First-principles data

With r²SCAN, we obtain for CaIr2P2 [#154] a splitting of the top two valence bands of 0.23 eV. Calculations on NaScSnCl6 [#163] with r2SCAN+rVV10 yield a formation energy relative to the convex hull of 29 meV/atom, a cohesive energy per atom of 3.83 eV per atom, a theoretical density of 2.84 g/cm³ and a SOC-corrected formation energy of -1.969 eV per atom. Calculations on Sc2Te3 (scandium sesquitelluride) [#70] with HSE06 + spin-orbit coupling yield an undoped electrical conductivity over relaxation time along the c axis at 300 K of 0.014 ×10¹⁸ per Ω m s, an undoped electrical conductivity over relaxation time along the c axis at 600 K of 0.48 ×10¹⁸ per Ω m s and an undoped electrical conductivity over relaxation time along the c axis at 900 K of 1.9 ×10¹⁸ per Ω m s. Calculations on Sr2MgBi2 [#36] with HSE06 + spin-orbit coupling yield an intrinsic carrier concentration n_i at T = 300 K of 1.9e+14 cm⁻³, an intrinsic carrier concentration n_i at T = 600 K of 9e+16 cm⁻³ and an intrinsic carrier concentration n_i at T = 900 K of 1.1e+18 cm⁻³. With HSE06 + spin-orbit coupling, we obtain for hole-type charge carriers in Tl2Hg2PdCl8 [#12] a thermopower at 300 K for a doping level of 1e+18 cm⁻³ of 618 μV/K, a thermopower at 300 K for a doping level of 1e+19 cm⁻³ of 419 μV/K, a thermopower at 300 K for a doping level of 1e+20 cm⁻³ of 219 μV/K and a thermopower at 300 K for a doping level of 1e+21 cm⁻³ of 37 μV/K. With r²SCAN, we obtain for CaCuAuSi2 [#119] an absolute value of eQV_zz/h at the copper nucleus of 2.62 MHz, a highest NQR transition frequency for Cu of 1.31 MHz and an electric field gradient (EFG) V_zz at silicon nuclei of 0.53 ×10²¹ V/m². Calculations on InAlF6 [#12] with r2SCAN+rVV10 yield a number of electrons in occupied 5s states per In atom of 0.4, a band center ε_5s − E_VBM of occupied In states of -4.39 eV, a number of electrons in occupied 5p states per In atom of 0.5, a band center ε_5p − E_VBM of occupied In states of -2.74 eV, a number of electrons in occupied 3p states per Al atom of 0.5 and a band center ε_3p − E_VBM of occupied Al states of -2.89 eV. With r²SCAN, we obtain for BaLaGa3O7 [Cmm2] (at 300 K) a phonon thermal conductivity of 1.7 W/(m K), an isotopically pure lattice thermal conductivity of 1.7 W/(m K), a phonon thermal conductivity for a grain size of 100 nm of 1.5 W/(m K), a thermal diffusivity of the lattice of 0.81 mm²/s, a constant-volume heat capacity of 2.16 MJ/(m³ K) and an anharmonic linewidth/frequency (heat-capacity-weighted, %) of 3.8.